Compound & Symmetry & Theory & Result & expt. \\
\hline
tetragonal FeMnCaF6 & P4_2nm & r2SCAN+U & energy above hull 36 meV/atom; density 3.57 g/cm³ & - \\
Tl2HgReCl8 & P-1 & r2SCAN+rVV10 & energy above hull 41 meV/atom; cohesive energy 3.04 eV/atom; density 5.26 g/cm³; formation energy with spin-orbit coupling -1.003 eV/atom & - \\
tetragonal TiAg2SiO5 & P4/nmm & DFT (r2SCAN) & energy above hull 37 meV/atom; cohesive energy 5.39 eV/atom; density 5.39 g/cm³ & - \\
orthorhombic In4IBr3 & Cmmm & r2SCAN+rVV10 & energy above hull 77 meV/atom; cohesive energy 2.67 eV/atom; density 4.69 g/cm³; formation energy with spin-orbit coupling -0.598 eV/atom & - \\
monoclinic VNpRbO6 & C2 & r2SCAN+U & energy above hull 0.0 meV/atom; density 4.61 g/cm³ & - \\
NaBaBS3 & C2/m & DFT (r2SCAN) & energy above hull 0.0 meV/atom; cohesive energy 4.51 eV/atom; density 3.20 g/cm³ & - \\
monoclinic Cu2O5Se & C2/c & DFT (r2SCAN) & energy above hull 72 meV/atom; cohesive energy 3.71 eV/atom; density 5.02 g/cm³ & - \\
monoclinic Ti2O3 & C2/m & r2SCAN+U & energy above hull 57 meV/atom; density 4.86 g/cm³ & Ti2O3 (trigonal, R-3c): density = 4.6 g/cm³ \\